First-principles data

At the r²SCAN+rVV10 level, C10H18N8S2 [C2/c] shows an E_form of 0.0 eV/atom.
According to r²SCAN+rVV10, a cubic germanium (110)/tetragonal AlInP2 (112) [zincblende (110)] junction, fit 2 has a work of separation of 2.15 J/m², a minimum atom–atom separation across the interface of 2.36 angstrom and an interfacial dipole shift of 0.21 eV.
According to r²SCAN+rVV10, amorphous Se-As-Ge (36 at.% As and 5 at.% Ge, balance Se) (remark: a learned potential made the glass) has a volumetric mass density of 4.37 g cm⁻³.
At the r²SCAN level, the cobalt nickel silicide Co3NiSi8 [I4/mmm] shows a volume per atom of 13 Å^3/atom.